Calculated properties

Formula	Symmetry	Theory	Remark	Result
monoclinic Ba3LaCu8P15	C2/c, no. 15	r2SCAN meta-GGA	-	volume of the unit cell 1946 Å³; number of formula units Z 4; volume per atom 18.02 Å³
monoclinic LaYN2	C2/m, no. 12	PET-OMAD-S (machine-learned potential)	-	unit cell volume (Z = 4) 260.7 Å³; volume per atom 16.29 Å³
monoclinic Cd3Pt6CoNi2	C2/m, no. 12	HSE03	doubtful	cell volume V 373.0 Å³; number of formula units Z 2
triclinic Pb2Te3	P1, no. 1	SevenNet-l3i5 (machine-learned potential)	-	unit cell volume (10 atoms) 356.4 Å³
LiCu2O3	Pmmn	r2SCAN meta-GGA	-	cell volume 115.8 Å³; number of atoms in the cell 12
hexagonal Sr2NiCuP2	P-6m2, no. 187	HISS	-	volume of the conventional unit cell 121.1 Å³; number of formula units Z 1
monoclinic NaLiTi2O4	C2/m, no. 12	DFT (PBE)	-	volume of the conventional unit cell 161.0 Å³; number of formula units Z 2; volume per atom 10.06 Å³
cubic BeFeNiSi	F-43m, no. 216	PET-OMat-S (machine-learned potential)	-	unit cell volume (16 atoms) 157.0 Å³
monoclinic SiTeS4	C2/m, no. 12	r2SCAN+rVV10	-	unit cell volume (24 atoms) 574.6 Å³; volume per atom 23.94 Å³
triclinic C9H3BCl4F2N2	P-1, no. 2	r2SCAN+rVV10	-	volume of the unit cell (42 atoms) 559.9 Å³
orthorhombic Ta3NbSi2	Cmmm, no. 65	DFT (PBEsol)	-	unit cell volume 380.6 Å³; number of formula units Z 4
tetragonal GdBiTe	P4/nmm, no. 129	r2SCAN meta-GGA	-	unit-cell volume (Z = 2) 182.4 Å³